Simulation summary

1. PtSiSb (space group Pbca), Sn on Sb's site, in the growth that favours it most: r2SCAN with HSE06 band edges formation energy with Fermi level at valence band top (charge 0) 0.41 eV, formation energy with Fermi level at valence band top (charge -1) 0.41 eV
2. monoclinic La2NSeF (space group C2/m, no. 12), T/K = 600: r2SCAN lattice thermal conductivity within one 100 nm grain (a) 0.89 W/(m K), lattice thermal conductivity within one 100 nm grain (b) 2.2 W/(m K), lattice thermal conductivity within one 100 nm grain (c) 1.1 W/(m K)
3. Na2YBiO4 (space group P2/m): r2SCAN+D3(BJ) lowest optical phonon at the zone centre (negative if imaginary) 47.29 cm⁻¹, mean electronic relative permittivity 4.194, long-wavelength refractive index (mean over directions) 2.048
4. Ba3BiSb (space group P21/c): r2SCAN+rVV10 field gradient Vzz (Bi) -10.3 ×10²¹ V/m², field gradient's asymmetry (Bi) 0.58, quadrupole coupling size (Bi) 105 MHz, highest NQR line (Bi) 17.0 MHz, field gradient Vzz (Sb) 7.38 ×10²¹ V/m², field gradient's asymmetry (Sb) 0.36
5. rhombohedral Y3ZrO6 (space group R-3, no. 148): G0W0 with spin-orbit coupling calculated band gap 0.9 eV
6. monoclinic C12H10CuN6S2 (space group C2/c, no. 15): r2SCAN+rVV10 shifted to the HSE06 gap refractive index at 589 nm (at 33° from c) 1.75, refractive index at 589 nm (along b) 2.16, refractive index at 589 nm (at 32° from a) 2.29
7. monoclinic Pb3TiO5 (space group P21, no. 4): HSE06 electronic permittivity 4.77, refractive index 2.18, birefringence 0.088, reflectance below the gap 0.138, electronic polarisability 21.6 Å³ per formula unit
8. DyCoGa (space group Pnma): r2SCAN states at the Fermi level 0.61 per eV per atom
9. orthorhombic SrGe2F11 (space group Ima2, no. 46): r2SCAN gap slope with pressure 53.4 meV/GPa, calculated gap slope with log volume -1.86 eV, calculated least direct gap slope with log volume -2.13 eV, log moment slope with log volume 0.00, hydrostatic bulk modulus 34.8 GPa
10. rhombohedral MgGa2Se2S2 (space group R-3m, no. 166), p-type conduction: r2SCAN + spin-orbit coupling Seebeck coefficient at 900 K (doping 1e+18 per cm³) 785 μV/K, Seebeck coefficient at 900 K (doping 1e+19 per cm³) 587 μV/K, Seebeck coefficient at 900 K (doping 1e+20 per cm³) 389 μV/K, Seebeck coefficient at 900 K (doping 1e+21 per cm³) 193 μV/K
11. tetragonal WNiPt2 (space group I4/mmm, no. 139): r2SCAN (remark: metallic, and in good metals electrons carry most of the heat) electronic thermal conductivity by Wiedemann Franz at 300 K 33 W/(m K), bulk over shear modulus 2.42, longitudinal sound speed 4.99 km/s, transverse sound speed 2.58 km/s, mean sound speed 2.89 km/s, Debye temperature 356 K, minimum lattice thermal conductivity 0.97 W/(m K)
12. triclinic ScPSe2S2 (space group P-1, no. 2), T/K = 600: r2SCAN+rVV10 median free path (heat carriers) 15 nm, median speed (heat carriers) 2.2 km/s, median lifetime (heat carriers) 6.0 ps
13. Ra2TeH2 (space group I4/mmm): r2SCAN elastic constant C44 15.67 GPa, Poisson's ratio (Hill average) 0.267, longitudinal speed of sound in a polycrystal 2.815 km/s, transverse speed of sound in a polycrystal 1.588 km/s, elastic Debye temperature 170.1 K
14. trigonal InSb3N2As2 (space group P3m1, no. 156): HSE06 volume 28 Å³/atom
15. orthorhombic CsLi2Br3 (space group Pbcn, no. 60): r2SCAN+rVV10 energy above hull 7 meV/atom, cohesive energy 3.25 eV/atom, density 3.56 g/cm³
16. P-6m2 GaSe(0001) on F-43m AgI(110): r2SCAN+rVV10 with HSE06 band edges valence offset (film less substrate) 0.821 eV, conduction offset (film less substrate) 0.326 eV